Simulation summary

[HSE] rhombohedral TiCuAl₂ (R3m): minimum optical phonon frequency ω_min at the Γ point (imaginary modes negative) = 109.0 cm-1
[rVV10] trigonal NbSnPtS₆ (P3m1): minimum optical phonon frequency ω_min at the Γ point (imaginary modes negative) = 24.92 cm-1
[GGA-PBEsol] tetragonal LuNi₂Si₂ (I4/mmm), uniaxial strain ε = -2% along [100]: minimum optical phonon frequency ω_min at the Γ point (imaginary modes negative) = 142.5 cm-1
[r²SCAN] tetragonal LaPdSi (I4₁md): minimum optical phonon frequency ω_min at the Γ point (imaginary modes negative) = 73.75 cm-1
[r2SCAN+D3(BJ)] monoclinic GaSeF (P2₁/m): minimum optical phonon frequency ω_min at the Γ point (imaginary modes negative) = 59.76 cm-1
[PET-MAD-S 1.6 (machine-learned potential)] Zn2HfZrN4 (P2/m): minimum optical phonon frequency ω_min at the Γ point (imaginary modes negative) = 55.63 cm-1
[GGA-PBEsol] cubic V₄SnTe₈ (F-43m): minimum optical phonon frequency ω_min at the Γ point (imaginary modes negative) = 56.88 cm-1
[GGA-PBEsol] cubic TiNbMoPt (F-43m): minimum optical phonon frequency ω_min at the Γ point (imaginary modes negative) = 150.1 cm-1